Within r2SCAN+rVV10, Cs3RbW2S8 (space group P-3m1, #164) is found to have a mean Cs Bader volume of 40.8 Å³, a mean Rb Bader volume of 26.0 Å³, a mean W Bader volume of 15.3 Å³ and a mean S Bader volume of 37.6 Å³.
Within r²SCAN, Ba3Al2ThO8 (space group P-3m1, #164) is found to have an enthalpy of formation of -3.31 eV/atom.
Vanadium incorporated on the lanthanum site in amorphous lanthanum-oxygen (40 at.% La and 60 at.% O) (mean over sites) was studied in HSE (remark: this method missed its lab check; a learned potential made the glass), where its 0 → +1 charge transition level above the valence band top, atoms fixed in the relaxed structure of charge state 0 equals 1.81 eV, its vertical charge transition level below the CBM, charge 0 to +1 equals 2.95 eV, its -1 → 0 charge transition level above the valence band top, atoms fixed in the relaxed structure of charge state -1 equals 2.36 eV and its vertical charge transition level below the CBM, charge -1 to 0 equals 2.39 eV.
Within r²SCAN, CmSiBO5 (space group P3_1, #144) is found to have a density-of-states mass of conduction electrons of 35 m_0, a conduction band effective density of states Nc at 300 K of 5.2e+21 cm⁻³, a gap to the next-higher conduction band in the same spin channel of 0.00 eV, a spin splitting between the conduction band edges of 0.02 eV, a mh of 9.0 m_0 and a hole DOS mass mdh of 5.9 m_0.
Ti4Ga5Sn (space group P4/m, #83) was studied in r²SCAN, where its theoretical bandgap equals 0.00 eV.
antiperovskite Mn3RhN was studied in r²SCAN, where its net magnetic moment μ equals 0.00 μ_B/atom.
La3PI3 (space group I4_132, #214) was studied in r2SCAN+rVV10, where its mean La Bader volume equals 24.8 Å³, its mean P Bader volume equals 32.6 Å³ and its mean I Bader volume equals 44.8 Å³.
Within r2SCAN+rVV10, the W(110)–NaF(110) (rock salt structure) interface is found to have an interlayer distance at the interface of 2.36 Å.
Within r²SCAN, ScMnCoGe2 (space group I-4m2) is found to have a principal EFG component Vzz at the Sc site of -0.28 ×10²¹ V/m², a Sc quadrupolar asymmetry parameter ηQ of 0.00, a magnitude of the Sc quadrupole coupling constant of 1.50 MHz, a highest zero-field quadrupole resonance frequency of the Sc nuclei of 0.321 MHz, a principal EFG component Vzz at the Mn site of 1.54 ×10²¹ V/m² and a Mn quadrupolar asymmetry parameter ηQ of 0.00.
FrAgMgS2 (space group Cmme, #67) was studied in r2SCAN+rVV10, where its magnitude of the Mg quadrupole coupling constant equals 4.41 MHz, its highest zero-field quadrupole resonance frequency of the Mg nuclei equals 1.28 MHz, its principal EFG component Vzz at the S site equals 5.16 ×10²¹ V/m², its S quadrupolar asymmetry parameter ηQ equals 0.23, its magnitude of the S quadrupole coupling constant equals 8.65 MHz and its highest zero-field quadrupole resonance frequency of the S nuclei equals 4.36 MHz.
Within r²SCAN, MnGa2Se2S2 (space group P1) (at 300 K) is found to have a κL ∥ a (within one 100 nm grain) of 3.2 W m-1 K-1, a lattice thermal conductivity along the b axis within a single 100 nm grain of 3.4 W m-1 K-1 and a lattice thermal conductivity along the c axis within a single 100 nm grain of 4.6 W m-1 K-1.
Within r²SCAN, tungsten incorporated on the titanium sublattice (WTi) in Ti6N (space group C2/m, #12) (1 in 24) is found to have a substitution energy of 0.78 eV.
Within GGA-PBEsol, YCu2Al (space group R-3m) (remark: without LO-TO splitting) is found to have a maximum zone-center phonon frequency (no LO-TO splitting) of 309 cm-1.
K2NaMnF6 (space group I4/mmm, #139) was studied in HSE, where its clamped-ion dielectric permittivity ε(∞) equals 2.06, its refractive index equals 1.44, its birefringence magnitude equals 0.033, its normal-incidence reflectivity from ε∞ equals 0.032 and its electronic dipole polarizability equals 8.87 Å³ per formula unit.
ScTi6Sn4 (space group R-3m) was studied in r²SCAN, where its C11 equals 180 GPa, its C12 equals 56.2 GPa, its C13 equals 55.9 GPa, its C33 equals 228 GPa, its C44 equals 38.2 GPa and its C14 equals -14.4 GPa.
Within PET-OMAD-S (machine-learned potential), Mo2TiC3 (space group I4/mmm, #139) is found to have an enthalpy of formation of -0.31 eV/atom.